Computed values

According to DFT (PBE), InGa3S6 [R3] has a cell volume (hexagonal axes) of 592.5 Å³ and a number of formula units Z of 3.
At the PBE+D3(BJ) level, zinc-blende CdS [F-43m] shows a unit cell volume of 201.7 Å³ and a number of formula units Z of 4.
At the DFT (PBEsol) level, W2TiMoO8 [Cm] shows a conventional cell volume of 259.9 Å³, a number of formula units Z of 2 and a volume per atom of 10.83 Å³.
According to r2SCAN meta-GGA, Ga2B3NP4 [R3m] has a unit cell volume (hexagonal axes, Z = 3) of 413.5 Å³.
According to DFT (PBE), ZnSc₂PbO₆ [P6̄m2] has a cell volume V of 129.6 Å³ and a number of atoms in the cell of 10.
At the SevenNet-l3i5 (machine-learned potential) level, defect chalcopyrite ZnGa₂Te₄ [I4̄] shows a conventional cell volume (14 atoms) of 443.2 Å³ and a volume per atom of 31.66 Å³.
At the r2SCAN+rVV10 level, KY₂ThSb₂Te₂ [R3m] shows a cell volume V (hexagonal axes, Z = 3) of 786.0 Å³.
According to LDA+U, Rb2Cu2HfS4 [C222] has a cell volume (18 atoms) of 402.4 Å³.
At the HSE06 hybrid DFT level, TaRuFeAl [F4̄3m] shows a unit cell volume of 217.2 Å³ and a number of formula units Z of 4.
According to HSE06+D3, CdInSbTe [R3m] has a unit cell volume (hexagonal axes, Z = 3) of 401.6 Å³.
According to r2SCAN+U, O'3-NaNiO₂ has a unit cell volume of 78.72 Å³ and a number of formula units Z of 2.
According to DFT (PBEsol), SbGaAl₂N₄ [P4̄2m] has a conventional cell volume (Z = 1) of 99.94 Å³.
According to HSE06 hybrid DFT, ScPtAg₂ [P4/mmm] has a unit cell volume (4 atoms) of 70.52 Å³.
At the PET-OMat-S (machine-learned potential) level, CoAs₂O₆ [P3̄1m] (remark: not the ground state) shows a unit cell volume (Z = 1) of 93.60 Å³ and a volume per atom of 10.40 Å³.
According to r2SCAN meta-GGA, FeRhPt₁₄ [Amm2] has a unit cell volume (Z = 2) of 484.2 Å³ and a volume per atom of 15.13 Å³.
According to r2SCAN meta-GGA, MgZn₃Te₄ [Amm2] has a cell volume of 477.3 Å³, a number of formula units Z of 2 and a volume per atom of 29.83 Å³.
According to r2SCAN meta-GGA, In₂C [P6₃/mmc] has a volume of the unit cell of 113.5 Å³, a number of formula units Z of 2 and a volume per atom of 18.91 Å³.
According to r2SCAN+rVV10, Ba₅SnCl₅ [C2/m] has a volume of the conventional unit cell of 826.5 Å³, a number of atoms in the cell of 22 and a volume per atom of 37.57 Å³.
At the r2SCAN meta-GGA level, FeRh₂O₆ [P4₂/mnm] shows a unit cell volume (Z = 2) of 176.8 Å³ and a volume per atom of 9.820 Å³.
At the DFT (PBEsol) level, GeC [P-6m2] shows a volume of the conventional unit cell of 96.67 Å³, a number of atoms in the cell of 8 and a volume per atom of 12.08 Å³.
At the HISS level, In₄Al₄NAs₇ [R3m] shows a volume of the unit cell (hexagonal axes) of 1124 Å³, a number of formula units Z of 3 and a volume per atom of 23.42 Å³.
At the DFT (PBE) level, tetragonal WO₃ [P4/ncc] shows a unit cell volume of 227.3 Å³ and a number of atoms in the cell of 16.
According to SevenNet-0 (machine-learned potential), YCu₂O₄ [I4₁/a] has a volume of the unit cell (28 atoms) of 313.5 Å³ and a volume per atom of 11.20 Å³.
At the PET-OMat-S (machine-learned potential) level, SrN₆ [Fddd] shows a unit-cell volume of 874.9 Å³ and a number of formula units Z of 8.